MgHfWO6 (space group P42nm)
functional: r²SCAN
remark: signs depend on the cell's orientation
Pockels coefficient (r33): -5.68 pm/V
Pockels coefficient (r13): 1.33 pm/V
Pockels coefficient (r51): 1.11 pm/V

Sr2UAmO6 (space group P21/c, monoclinic)
functional: r²SCAN+U
magnetisation: 0.51 T

BaPt4Si4 (space group I4/m, tetragonal)
functional: LDA
remark: doubtful: it includes the strain energy of another functional's geometry
formation energy: -0.87 eV/atom

Cs3CoCl7 (space group P21/c, monoclinic)
functional: r²SCAN+U+rVV10
net magnetic moment: 0.09 μB/atom

InSiTe3 (space group P-31m), -0.8% uniaxial strain along [1-100]
functional: HSE06+D3
computed smallest direct gap: 1.298 eV
energy relative to the unstrained cell: 0.448 meV/atom
uniaxial stress, positive in tension: -0.574 GPa

Ca2MnO3 (space group I4/mmm, tetragonal)
functional: HSE06
computed least direct gap: 4.45 eV

CaY2Te3 (space group P-3m1, trigonal)
functional: r²SCAN+rVV10
elastic constant (C11): 88.2 GPa
elastic constant (C12): 38.2 GPa
elastic constant (C13): 44.3 GPa
elastic constant (C33): 82.5 GPa
elastic constant (C44): 46.7 GPa
elastic constant (C14): 23.7 GPa

SrMoAsO6 (space group P312, trigonal)
functional: r²SCAN+U
bulk modulus: 109 GPa

monolayer TiS3 on IrO2(110)
functional: r²SCAN+rVV10
remark: the sheet didn't stay whole
unrelaxed work of separation: 1.27 J/m²
spacing: 1.99 Å
work function of the contact: 6.00 eV
change of vacuum level on adding the sheet: -1.15 eV

TlHg5Cl11 (space group C2/m, monoclinic), conduction-band electrons
functional: HSE06 + SOC
Seebeck coefficient at 600 K (doping 1e+18 per cm³): -537 μV/K
Seebeck coefficient at 600 K (doping 1e+19 per cm³): -340 μV/K
Seebeck coefficient at 600 K (doping 1e+20 per cm³): -157 μV/K

Ti5CrSb2 (space group I4/mcm, tetragonal)
functional: r²SCAN + SOC
magnetic anisotropy constant: -0.067 MJ/m³
magnetic anisotropy energy: -0.059 meV per magnetic atom

CaRuIrGe2 (space group I-4m2, tetragonal)
functional: r²SCAN
interband ε2 (3 eV): 11
interband ε2 (5 eV): 8.0

indium (In) (space group P63/mmc, hexagonal)
functional: r²SCAN
electrons per atom (filled shells, In 5s): 1.3
band centre from the Fermi level (filled shells, In 5s): -4.44 eV
electrons per atom (filled shells, In 5p): 1.7
band centre from the Fermi level (filled shells, In 5p): -3.60 eV

rubidium manganese trichloride (RbMnCl3) (space group Pm-3m, cubic), (210) surface plane, outermost layer a half layer of RbCl, subsurface MnCl2
functional: r²SCAN+U
computed gap at face: 4.29 eV

PSe (space group C2/m, monoclinic)
functional: r²SCAN+rVV10 shifted to the HSE06 gap
computed onset above band gap: 0.49 eV
onset of direct absorption at 10 per μm: 2.80 eV
direct absorption at 589 nm: 4.1 per μm
efficiency of an ideal solar cell 0.5 μm thick by direct absorption: 17.8 %

HgBeS2 (space group Pna21, orthorhombic), S self-interstitial (S_i)
functional: r²SCAN with HSE06 band edges
transition level above valence band (+2/+1): 0.78 eV
transition level below conduction band (+2/+1): 1.80 eV
transition level above valence band (+1/0): 0.80 eV
transition level below conduction band (+1/0): 1.78 eV